Simulation summary

Task: estimate the r²SCAN+rVV10 result for RbNaZnS2 (C2/c).
Answer: electron DOS effective mass 0.28 m₀, conduction-band effective DOS at 300 K 3.8e+18 cm^-3, energy distance from the lowest conduction band to the next 1.01 eV, hole eff. mass 1.9 m₀, mdh* 2.2 m₀ and effective DOS Nv (T = 300 K) 8.4e+19 cm^-3

Task: estimate the r²SCAN+rVV10 result for InSeI (P3m1).
Answer: electron DOS effective mass 1.7 m₀, conduction-band effective DOS at 300 K 5.5e+19 cm^-3, energy distance from the lowest conduction band to the next 3.04 eV, hole eff. mass 0.93 m₀, mdh* 3.4 m₀ and effective DOS Nv (T = 300 K) 1.6e+20 cm^-3

Q: What does DFT (r2SCAN) give for TlVO2(SO4)·3H2O (P2_1)?
A: The electron DOS effective mass is 8.2 m₀, the conduction-band effective DOS at 300 K is 5.9e+20 cm^-3, the energy distance from the lowest conduction band to the next is 0.00 eV, the hole eff. mass is 8.8 m₀, the mdh* is 10 m₀ and the effective DOS Nv (T = 300 K) is 8.3e+20 cm^-3.

Task: estimate the r²SCAN+rVV10 result for BaLaAgCl6 (P-31c).
Answer: electron DOS effective mass 45 m₀, conduction-band effective DOS at 300 K 7.5e+21 cm^-3, energy distance from the lowest conduction band to the next 0.00 eV, hole eff. mass 19 m₀, mdh* 17 m₀ and effective DOS Nv (T = 300 K) 1.7e+21 cm^-3

Task: estimate the r²SCAN+U result for Li2CdMoF8 (C2/m).
Answer: electron DOS effective mass 14 m₀, conduction-band effective DOS at 300 K 1.3e+21 cm^-3, E(next same-spin CB) − E(lowest CB) 2.39 eV, energy distance to the bottom of the conduction band of opposite spin 1.09 eV, hole eff. mass 12 m₀ and mdh* 7.2 m₀

Task: estimate the r²SCAN+rVV10 result for RbCaBiI6 (P312).
Answer: electron DOS effective mass 1.8 m₀, conduction-band effective DOS at 300 K 5.9e+19 cm^-3, energy distance from the lowest conduction band to the next 0.23 eV, hole eff. mass 7.0 m₀, mdh* 11 m₀ and effective DOS Nv (T = 300 K) 8.6e+20 cm^-3

Q: What does DFT (r2SCAN) give for NaAgTcCl6 (P-31c)?
A: The electron DOS effective mass is 4.2 m₀, the conduction-band effective DOS at 300 K is 2.2e+20 cm^-3, the E(next same-spin CB) − E(lowest CB) is 0.00 eV, the hole eff. mass is 4.1 m₀, the mdh* is 4.9 m₀ and the effective DOS Nv (T = 300 K) is 2.7e+20 cm^-3.

Q: What does DFT (r2SCAN) give for NaRhF6 (C2/m)?
A: The electron DOS effective mass is 6.2 m₀, the conduction-band effective DOS at 300 K is 3.9e+20 cm^-3, the E(next same-spin CB) − E(lowest CB) is 0.00 eV, the energy distance to the bottom of the conduction band of opposite spin is 2.46 eV, the hole eff. mass is 12 m₀ and the mdh* is 6.6 m₀.

Task: estimate the r²SCAN+rVV10 result for RbKAl2Cl8 (R-3).
Answer: electron DOS effective mass 0.43 m₀, conduction-band effective DOS at 300 K 7.2e+18 cm^-3, energy distance from the lowest conduction band to the next 1.47 eV, hole eff. mass 11 m₀, mdh* 20 m₀ and effective DOS Nv (T = 300 K) 2.2e+21 cm^-3

Task: estimate the r²SCAN+rVV10 result for TlCaPuBr6 (P-31c).
Answer: electron DOS effective mass 13 m₀, conduction-band effective DOS at 300 K 1.2e+21 cm^-3, E(next same-spin CB) − E(lowest CB) 0.00 eV, energy distance to the bottom of the conduction band of opposite spin 1.66 eV, mdh* 22 m₀ and effective DOS Nv (T = 300 K) 2.6e+21 cm^-3

Q: What does r²SCAN+U+rVV10 give for CsYMnCl6 (P312)?
A: The electron DOS effective mass is 6.3 m₀, the conduction-band effective DOS at 300 K is 4e+20 cm^-3, the E(next same-spin CB) − E(lowest CB) is 0.01 eV, the energy distance to the bottom of the conduction band of opposite spin is 0.05 eV, the hole eff. mass is 12 m₀ and the mdh* is 9.6 m₀.

Q: What does DFT (r2SCAN) give for Cs3RuOF5 (I4mm)?
A: The electron DOS effective mass is 9.0 m₀, the conduction-band effective DOS at 300 K is 6.8e+20 cm^-3, the E(next same-spin CB) − E(lowest CB) is 0.00 eV, the mdh* is 25 m₀, the effective DOS Nv (T = 300 K) is 3.2e+21 cm^-3 and the energy separation to the next valence band of the same spin is 0.38 eV.

Q: What does r²SCAN+rVV10 give for C11H7Cl2NS (P21)?
A: The electron DOS effective mass is 4.7 m₀, the conduction-band effective DOS at 300 K is 2.6e+20 cm^-3, the energy distance from the lowest conduction band to the next is 0.07 eV, the hole eff. mass is 7.2 m₀, the mdh* is 13 m₀ and the effective DOS Nv (T = 300 K) is 1.1e+21 cm^-3.

Task: estimate the DFT (r2SCAN) result for Rb2K2V2O7 (C2/m).
Answer: electron DOS effective mass 5.4 m₀, conduction-band effective DOS at 300 K 3.2e+20 cm^-3, energy distance from the lowest conduction band to the next 0.01 eV, hole eff. mass 6.7 m₀, mdh* 5.1 m₀ and effective DOS Nv (T = 300 K) 2.9e+20 cm^-3

Q: What does r²SCAN+U give for CsCeIn2Cl6 (R3)?
A: The electron DOS effective mass is 38 m₀, the conduction-band effective DOS at 300 K is 5.9e+21 cm^-3, the E(next same-spin CB) − E(lowest CB) is 0.00 eV, the energy distance to the bottom of the conduction band of opposite spin is 0.82 eV, the mdh* is 19 m₀ and the effective DOS Nv (T = 300 K) is 2.1e+21 cm^-3.

Task: estimate the DFT (r2SCAN) result for AgAl(SeO3)2 (Pna2_1).
Answer: electron DOS effective mass 1.2 m₀, conduction-band effective DOS at 300 K 3.2e+19 cm^-3, energy distance from the lowest conduction band to the next 0.06 eV, hole eff. mass 3.7 m₀, mdh* 4.9 m₀ and effective DOS Nv (T = 300 K) 2.7e+20 cm^-3

Task: estimate the r²SCAN+U result for NaV3(SO4)2(OH)6 (R-3m).
Answer: electron DOS effective mass 8.8 m₀, conduction-band effective DOS at 300 K 6.5e+20 cm^-3, E(next same-spin CB) − E(lowest CB) 0.12 eV, energy distance to the bottom of the conduction band of opposite spin 1.34 eV, hole eff. mass 8.2 m₀ and mdh* 9.6 m₀

Q: What does DFT (r2SCAN) give for SrBiNbO6 (P-31c)?
A: The electron DOS effective mass is 1.7 m₀, the conduction-band effective DOS at 300 K is 5.5e+19 cm^-3, the energy distance from the lowest conduction band to the next is 0.00 eV, the hole eff. mass is 6.1 m₀, the mdh* is 9.6 m₀ and the effective DOS Nv (T = 300 K) is 7.4e+20 cm^-3.

Q: What does DFT (r2SCAN) give for Na2Cu2PuS4 (C2/m)?
A: The electron DOS effective mass is 11 m₀, the conduction-band effective DOS at 300 K is 8.9e+20 cm^-3, the E(next same-spin CB) − E(lowest CB) is 0.02 eV, the hole eff. mass is 1.6 m₀, the mdh* is 3.5 m₀ and the effective DOS Nv (T = 300 K) is 1.7e+20 cm^-3.

Task: estimate the DFT (r2SCAN) result for dittmarite-type KMgPO4·H2O.
Answer: electron DOS effective mass 0.48 m₀, conduction-band effective DOS at 300 K 8.3e+18 cm^-3, energy distance from the lowest conduction band to the next 1.93 eV, hole eff. mass 18 m₀, mdh* 29 m₀ and effective DOS Nv (T = 300 K) 4e+21 cm^-3

Q: What does r²SCAN+U give for BaFeRhO6 (P312)?
A: The electron DOS effective mass is 27 m₀, the conduction-band effective DOS at 300 K is 3.4e+21 cm^-3, the E(next same-spin CB) − E(lowest CB) is 0.00 eV, the hole eff. mass is 19 m₀, the mdh* is 15 m₀ and the effective DOS Nv (T = 300 K) is 1.5e+21 cm^-3.

Q: What does DFT (r2SCAN) give for KSeF5 (Pnma)?
A: The electron DOS effective mass is 1.2 m₀, the conduction-band effective DOS at 300 K is 3.2e+19 cm^-3, the energy distance from the lowest conduction band to the next is 0.61 eV, the hole eff. mass is 15 m₀, the mdh* is 20 m₀ and the effective DOS Nv (T = 300 K) is 2.2e+21 cm^-3.

Task: estimate the DFT (r2SCAN) result for NaBrF6 (R-3).
Answer: electron DOS effective mass 19 m₀, conduction-band effective DOS at 300 K 2e+21 cm^-3, energy distance from the lowest conduction band to the next 0.01 eV, hole eff. mass 24 m₀, mdh* 33 m₀ and effective DOS Nv (T = 300 K) 4.8e+21 cm^-3

Task: estimate the r²SCAN+U result for Li2Ni(CO3)2 (P2_1/c).
Answer: electron DOS effective mass 21 m₀, conduction-band effective DOS at 300 K 2.4e+21 cm^-3, E(next same-spin CB) − E(lowest CB) 0.00 eV, energy distance to the bottom of the conduction band of opposite spin 1.66 eV, hole eff. mass 5.9 m₀ and mdh* 4.3 m₀